DFT results

* Ag2VO4 in Imma, orthorhombic: r2SCAN cell volume 368.2 Å³, number of atoms in the cell 28
* SrHOBr in P63mc: SevenNet-l3i5 (machine-learned potential) cell volume 166.6 Å³, number of atoms in the cell 8, volume per atom 20.82 Å³
* ordered Cs0.8K0.2Au in P4/mmm, tetragonal: PBEsol cell volume (10 atoms) 348.3 Å³, volume per atom 34.83 Å³
* CsAuClF2 in C2/m: r2SCAN+SOC cell volume (Z = 4) 546.3 Å³
* CsCl-type ScPt: r2SCAN cell volume (2 atoms) 35.54 Å³
* RbKS5 in Cm, monoclinic: PBEsol cell volume 414.3 Å³, number of atoms in the cell 14
* Li2ZrBr6 in P-31c, trigonal: r2SCAN cell volume (Z = 2) 487.8 Å³
* BAl6PAs6 in Imm2: GFN1-xTB (tight binding) cell volume (Z = 2) 567.4 Å³